1. TiMoN2 (space group P3m1, #156): DFT-PBE unit cell volume 159.1 Å³, number of formula units Z 4
2. Co5Cu (space group P-62m, #189): PET-OMat-S (machine-learned potential) cell volume V (Z = 1) 65.75 Å³, volume per atom 10.96 Å³
3. Ba4MnTiO8 (space group Cmmm, #65): r²SCAN+U volume of the unit cell (28 atoms) 418.6 Å³, volume per atom 14.95 Å³
4. Cs2SrCaBi2 (space group P-4m2, #115): r²SCAN+rVV10 unit cell volume 280.9 Å³, number of formula units Z 1
5. Li2CaSi3 (space group P2/c, #13): DFT-r2SCAN unit cell volume 210.4 Å³, number of formula units Z 2
6. rock salt scandium(III) nitride: AM05 unit-cell volume (8 atoms) 89.22 Å³
7. Ti2WGa2 (space group P4/mbm): TM unit cell volume 154.1 Å³, number of atoms in the cell 10
8. Pd3Ge2 (space group Cmcm, #63): r²SCAN+rVV10 unit cell volume (Z = 4) 312.4 Å³
9. AgRhGeO4 (space group Pnma, #62): DFT-r2SCAN volume of the unit cell 355.3 Å³, number of formula units Z 4, volume per atom 12.69 Å³
10. KSrLaBr6 (space group P-31c, #163): r²SCAN+rVV10 volume of the conventional unit cell (Z = 2) 695.9 Å³, volume per atom 38.66 Å³
11. ordered ScSe0.5S0.5 (space group R-3m, #166): SOGGA volume of the unit cell (hexagonal axes, 12 atoms) 218.6 Å³
12. Ti3W5 (space group Im-3m): DFT-PBEsol cell volume V 247.9 Å³, number of atoms in the cell 16
13. Ge4SnSe3Te2 (space group R3m, #160): DFT-r2SCAN conventional cell volume (hexagonal axes) 788.0 Å³, number of formula units Z 3
14. Ag8Mg16InGa7Te32 (space group I-42m, #121): HSEsol conventional cell volume 4046 Å³, number of formula units Z 2
15. AcRhSi3 (space group Cmmm, #65): DFT-r2SCAN unit cell volume (20 atoms) 407.2 Å³, volume per atom 20.36 Å³
16. Ga2AlB3N6 (space group P3m1, #156): PBE+D3(BJ) unit cell volume 119.7 Å³, number of formula units Z 1
17. GST225 (Ge2Sb2Te5) (space group R-3m, #166): vdW-DF3-opt2 cell volume (hexagonal axes, 27 atoms) 828.4 Å³, volume per atom 30.68 Å³
18. BaAl2ZrO6 (space group P4/mmm, #123): DFT-r2SCAN unit-cell volume (Z = 1) 104.7 Å³
19. RbK2Bi3S6 (space group P-3m1, #164): r²SCAN+rVV10 conventional cell volume (12 atoms) 327.7 Å³, volume per atom 27.31 Å³
20. BaGa2Se4 (space group Cccm, #66): PET-MAD-S 1.6 (machine-learned potential) unit-cell volume 821.3 Å³, number of formula units Z 4, volume per atom 29.33 Å³
21. Sr3Au4In (space group Immm, #71): DFT-r2SCAN volume of the conventional unit cell (16 atoms) 472.5 Å³
22. graphite (carbon) (space group P6_3/mmc, #194): optB88-vdW volume of the unit cell 35.51 Å³, number of atoms in the cell 4
23. InLuO3 (space group Cmcm): DFT-r2SCAN unit cell volume (Z = 4) 242.5 Å³
24. Tl2HfW3O12 (space group R-3m): DFT-r2SCAN unit cell volume (hexagonal axes, Z = 3) 844.6 Å³